crystal	symmetry	system	method	remark	result	measured
Ca3SbBO3	P63/mmc, hexagonal	-	mBJ	-	calculated excess of the least direct gap over the band gap in mBJ 0.14 eV	-
Y2Pt4In3	P-3m1, trigonal	-	DFT (LDA)	-	density of states within about 0.2 eV of the Fermi level 0.473 states/eV per atom	-
KEuW2O8	C2/c, monoclinic	-	DFT (r2SCAN)	-	distance to the next valence band of its spin 0.00 eV	-
HfMn6Sn6	P6/mmm, hexagonal	Mössbauer signal from 119Sn nuclei	DFT (r2SCAN)	-	mean isomer shift against CaSnO3 or SnO2 1.83 mm/s	-
Am(SO4)(OH)	P21/c, monoclinic	-	DFT (r2SCAN)	-	site moments (Am) 5.50 μB	-
Cs2GeCl6	Fm-3m, cubic	substitutional strontium impurity at the cesium site, optimal growth conditions for forming the defect	r2SCAN+rVV10 with HSE06 band edges	further charges may be stable	formation energy with Fermi level at valence band top (charge +1) -1.52 eV; formation energy with Fermi level at valence band top (charge -1) 4.29 eV	-
amorphous Nb2O5-doped HfO2 (3.1 mol% Nb2O5)	-	-	r2SCAN+rVV10	a learned potential made the glass	harmonic heat capacity (500 K) 0.328 J/(g K); harmonic heat capacity (600 K) 0.339 J/(g K)	-
BaSrGeO4	P212121, orthorhombic	-	DFT (r2SCAN)	-	mean phonon frequency (Ba) 96 cm-1; mean phonon frequency (Sr) 139 cm-1; mean phonon frequency (Ge) 302 cm-1; mean phonon frequency (O) 389 cm-1	-
ScCo3B2(11-20) slab	P6/mmm, hexagonal	terminated by 2 Co, with ScCoB2 beneath	DFT (r2SCAN)	-	work function 4.21 eV	-
Ca2GeBr6	P-31m, trigonal	-	r2SCAN+rVV10	-	mean Bader charge (Ca) 1.55 e; mean Bader charge (Ge) 1.01 e; mean Bader charge (Br) -0.69 e	-
CuBi	Pmma, orthorhombic	two-dimensional (2D) nanosheet, 1 monolayer	r2SCAN+D4+SOC	-	cleavage energy 0.38 J/m2	-
LuGaC	P21/m, monoclinic	-	DFT-PBEsol	-	volume 14.6 Å³/atom	-
Cu2SnBr6	R-3, rhombohedral	two-dimensional (2D) nanosheet, N = 4 layers	r2SCAN+D3(BJ)	-	cleavage energy 0.27 J/m2	-
V2Ni3Si	R-3m, rhombohedral	-	DFT (r2SCAN)	With all its spins parallel, the crystal lies 12 meV per spin above this order in r2SCAN, which is far less than in the model. So its spins don't follow the model, and none of these values can be relied on	mean spins with what they induce (V) 2.28 μB	-
Hf2Ni3Rh3	Pmmm, orthorhombic	-	DFT (r2SCAN)	-	calculated band gap with spin-orbit coupling 0.00 eV	-
V4W5Mo2	C2/m, monoclinic	-	DFT (r2SCAN)	-	absorption of a small sphere in water (400 to 700 nm) 11 μm²/μm³; absorption of a small sphere in water (700 to 1350 nm) 4.1 μm²/μm³	-
NaCl-type ErBi	-	-	r2SCAN+rVV10	-	unscreened plasma energy of free electrons 2.37 eV; lowest plasmon 13.15 eV; sunlight absorbed by an opaque piece 58 %; daylight through a 10 nm film 31 %; mean interband ε2 from 800 to 2500 nm 9.1	-
La4FeSb2S10	Pbcm, orthorhombic	-	hybrid DFT (HSE06)	-	calculated band gap 2.03 eV	La4FeSb2S10 (phase not stated): optical gap = 1.0 eV
antifluorite Mg2Sn	Fm-3m	Sn vacancy, in the growth that favours it most	r2SCAN with HSE06 band edges	further charges may be stable	formation energy with Fermi level in mid gap 2.27 eV	-
Sc0.875Y0.125AlO3	Pnma	random alloy	hybrid DFT (HSE06)	-	calculated band gap with spin-orbit coupling 6.56 eV; calculated least direct gap 6.79 eV; calculated gap bowing 1.30 eV	-
Hf2ZrNi4Bi4	I-42m	-	DFT (r2SCAN)	-	quadrupole coupling size (Zr) 6.16 MHz; highest NQR line (Zr) 1.85 MHz; field gradient Vzz (Ni) -3.12 ×10²¹ V/m²; field gradient's asymmetry (Ni) 0.15; quadrupole coupling size (Ni) 12.2 MHz; highest NQR line (Ni) 6.13 MHz	-
AgHgRhCl6	P-31c, trigonal	-	DFT (r2SCAN)	-	quadrupole coupling size (Cl) 33.9 MHz; highest NQR line (Cl) 19.1 MHz	-
Cu2Co2PtNi	P4/mmm, tetragonal	-	AM05	-	volume 11.6 Å³/atom	-
LaPtZnGe2	I-4m2, tetragonal	-	DFT (r2SCAN)	-	width of hyperbolic range 0.00 eV; mean interband ε2 from 800 to 2500 nm 26	-